compound  symmetry  case  method  remark  result
CaAg2Ge  P4/nmm, No. 129  -  DFT-r2SCAN  -  average net Bader charge per Ca atom 1.43 e; average net Bader charge per Ag atom -0.26 e; average net Bader charge per Ge atom -0.91 e
TaAu2  I4/mmm, No. 139  -  r2SCAN, quasi-harmonic to first order  -  mean linear thermal expansion coefficient at room temperature from r2SCAN 10.8 ×10⁻⁶ K⁻¹; linear thermal expansivity α averaged from 300 K to 1000 K using the r2SCAN meta-GGA 11.0 ×10⁻⁶ K⁻¹; Grüneisen γ (300 K, r²SCAN) 2.44; α_V B_T (300 K, r²SCAN) 5.76 MPa/K
CaScNi2Ga  Imm2, No. 44  -  DFT-r2SCAN  -  Im ε_inter at ħω = 0.5 eV 49; Im ε_inter at ħω = 0.75 eV 37; Im ε_inter at ħω = 1 eV 22; Im ε_inter at ħω = 1.25 eV 20; Im ε_inter at ħω = 1.5 eV 18; Im ε_inter at ħω = 2 eV 17
W4S3Se5  P3m1, No. 156  -  rVV10  without LO-TO splitting  highest optical phonon frequency at Γ 395 cm⁻¹
NbW2S4Te2  P1, No. 1  neutral tungsten on the tellurium site (site 1 of 2), 36-atom host supercell  DFT-HSE06  -  DOS near E_F (about ±0.4 eV) 0.204 states/eV per atom
FrY(BH4)4  I41/a, No. 88  -  DFT-r2SCAN  -  energy above the convex hull 0.0 meV atom⁻¹; crystal density 2.25 g/cm3; energy of formation including the spin-orbit interaction -0.367 eV per atom
Hf2S3Se  Cm, No. 8  -  r2SCAN+D3(BJ)  -  ΔH_f -1.37 eV per atom
Tb3Pt2In3(20-21) surface  P-62m, No. 189  -  DFT-r2SCAN  -  surface energy 1.13 J/m^2